First-principles data

Na4BaCl6 in Cmcm / r2SCAN+rVV10 / heat capacity at constant volume (50 K) 91 J/(mol K) / heat capacity at constant volume (100 K) 191 J/(mol K) / heat capacity at constant volume (200 K) 249 J/(mol K) / heat capacity at constant volume (298 K) 263 J/(mol K) / heat capacity at constant volume (600 K) 272 J/(mol K) / heat capacity at constant volume (1000 K) 273 J/(mol K)
U2ZrS5 in Pnma / r2SCAN meta-GGA / formation energy relative to the convex hull 0.0 meV/atom / cohesive energy (E_coh) 5.84 eV/atom / density of states at the Fermi level 0.09 per eV per atom / γ_bare 1.60 mJ/(mol K²) / ρ 7.13 g cm⁻³ / formation energy with SOC -1.890 eV/atom
LaIrPtAl₂ in P4/nmm / r2SCAN meta-GGA / formation energy relative to the convex hull 0.0 meV/atom / cohesive energy (E_coh) 5.90 eV/atom / density of states at the Fermi level 0.55 per eV per atom / γ_bare 6.45 mJ/(mol K²) / ρ 10.06 g cm⁻³ / formation energy with SOC -1.105 eV/atom
Ba₂ScAlTe₅ in Cmc2₁ / r2SCAN+rVV10 / heat capacity at constant volume (50 K) 113.4 J/(mol K) / heat capacity at constant volume (100 K) 173.7 J/(mol K) / heat capacity at constant volume (200 K) 207.9 J/(mol K) / heat capacity at constant volume (298 K) 216.0 J/(mol K) / heat capacity at constant volume (600 K) 222.3 J/(mol K) / heat capacity at constant volume (1000 K) 224.1 J/(mol K)
RhRuF₆ in R-3 / r2SCAN meta-GGA / vibrational entropy at 50 K 9.6 J/(mol K) / vibrational entropy at 100 K 39.2 J/(mol K) / vibrational entropy at 200 K 106.4 J/(mol K) / vibrational entropy at 298 K 164.8 J/(mol K) / vibrational entropy at 600 K 288.0 J/(mol K) / vibrational entropy at 1000 K 386.4 J/(mol K)
La₃Pd₃Au in C2/m / r2SCAN meta-GGA / formation energy relative to the convex hull 41 meV/atom / cohesive energy (E_coh) 4.77 eV/atom / density of states at the Fermi level 0.70 per eV per atom / γ_bare 11.55 mJ/(mol K²) / ρ 8.99 g cm⁻³ / formation energy with SOC -0.843 eV/atom
LaRh₃ in R-3m / r2SCAN meta-GGA / vibrational entropy at 50 K 22.8 J/(mol K) / vibrational entropy at 100 K 63.6 J/(mol K) / vibrational entropy at 200 K 122.0 J/(mol K) / vibrational entropy at 298 K 160.0 J/(mol K) / vibrational entropy at 600 K 228.4 J/(mol K) / vibrational entropy at 1000 K 278.8 J/(mol K)
PrMg₂Ni₉ in R-3m / r2SCAN meta-GGA / formation energy relative to the convex hull 4 meV/atom / density of states at the Fermi level 0.68 per eV per atom / γ_bare 19.1 mJ/(mol K²) / ρ 7.45 g cm⁻³ / μ_net without 4f moments 3.24 μB per formula unit
Hf₂RhAu₃ in P4mm, (110) surface, 4.9 Å thick / PBEsol+DMFT / Sommerfeld constant 10.824 mJ/(mol K²)
ZrNi₄Pt in F-43m / a learned potential, harmonic, at constant volume, without any electrons' part, on a structure that the potential relaxed and DFT didn't / harmonic vibrational heat capacity at T = 298 K using a machine-learning force field (MLFF) 138.6 J/(mol K)
co-substituted Au₉In₄ (Pd on 4/36 Au sites, Pb on 2/16 In sites) / r2SCAN meta-GGA / ΔV/V on formation from the elements -6.35 % / formation enthalpy -0.2008 eV/atom / energy relative to competing phases 0.0051 eV/atom
CaZnSn in P6₃mc / r2SCAN meta-GGA / formation energy relative to the convex hull 0.0 meV/atom / cohesive energy (E_coh) 2.86 eV/atom / density of states at the Fermi level 0.09 per eV per atom / γ_bare 0.60 mJ/(mol K²) / ρ 5.26 g cm⁻³ / formation energy with SOC -0.591 eV/atom
MnPd₃Cu₄ in I4/mmm / r2SCAN meta-GGA / formation energy relative to the convex hull 64 meV/atom / cohesive energy (E_coh) 4.06 eV/atom / density of states at the Fermi level 0.42 per eV per atom / γ_bare 7.92 mJ/(mol K²) / ρ 9.84 g cm⁻³
Sr₂NbVO₆ in I4/m / r2SCAN+U / heat capacity at constant volume (50 K) 34 J/(mol K) / heat capacity at constant volume (100 K) 89 J/(mol K) / heat capacity at constant volume (200 K) 162 J/(mol K) / heat capacity at constant volume (298 K) 198 J/(mol K) / heat capacity at constant volume (600 K) 234 J/(mol K) / heat capacity at constant volume (1000 K) 243 J/(mol K)
LiHgCdF₆ in P312 / r2SCAN meta-GGA / formation energy relative to the convex hull 77 meV/atom / cohesive energy (E_coh) 2.96 eV/atom / density of states at the Fermi level 0.20 per eV per atom / γ_bare 4.23 mJ/(mol K²) / ρ 5.98 g cm⁻³ / formation energy with SOC -2.033 eV/atom
Tm₃Cu₄Sn₄ in Immm / r2SCAN meta-GGA (remark: 4f levels left out) / formation energy relative to the convex hull 27 meV/atom / density of states at the Fermi level 0.19 per eV per atom / γ_bare 5.1 mJ/(mol K²) / ρ 9.35 g cm⁻³ / formation energy with SOC -0.527 eV/atom